Calculated properties

Calculations on hafnium molybdenum boride (Hf2MoB6) (space group #191) with DFT (r2SCAN) yield a saturation magnetisation μ_0M_s of 0.084 T and a DOS spin polarization at E_F of -2 %. Calculations on PaH2Te (space group Pmmn) with DFT (r2SCAN) yield a saturation magnetisation μ_0M_s of 0.19 T and a DOS spin polarization at E_F of 100 %. With DFT (r2SCAN), we obtain for Ni6RhGe (space group C2/m) a saturation magnetisation μ_0M_s of 0.48 T and a DOS spin polarization at E_F of -59 %. With DFT (r2SCAN), we obtain for Ti4Fe3Rh (space group P4/mmm) a saturation magnetisation μ_0M_s of 0.11 T and a DOS spin polarization at E_F of 46 %. With DFT (r2SCAN), we obtain for intermetallic UMn4Al8 (space group #139) a saturation magnetisation μ_0M_s of 0.46 T and a DOS spin polarization at E_F of -36 %. Calculations on Li3YNp2Se6 (space group C2/m) with DFT (r2SCAN) yield a saturation magnetisation μ_0M_s of 0.32 T. With DFT (r2SCAN), we obtain for intermetallic Fe3Sn (space group #59) a saturation magnetisation μ_0M_s of 1.65 T and a DOS spin polarization at E_F of -32 %. Experimentally, Fe3Sn (P63/mmc) has a saturation magnetisation of 1.48 T (300 K). With DFT (r2SCAN), we obtain for thallium iron uranium selenide (Tl2Fe2USe4) (space group #12) a saturation magnetisation μ_0M_s of 0.20 T and a DOS spin polarization at E_F of -100 %. With DFT (r2SCAN), we obtain for lithium strontium mercury fluoride (LiSrHg2F8) (space group #2) a saturation magnetisation μ_0M_s of 0.068 T and a DOS spin polarization at E_F of -100 %. With r2SCAN+U+rVV10, we obtain for α-VTeO4 (space group P21/c) a saturation magnetisation μ_0M_s of 0.15 T. Calculations on FrEuI3 (space group Cmcm) with r2SCAN+rVV10 yield a saturation magnetisation μ_0M_s of 0.35 T. With DFT (r2SCAN), we obtain for LiUTiSe4 (space group Imma) a saturation magnetisation μ_0M_s of 0.20 T and a DOS spin polarization at E_F of 100 %.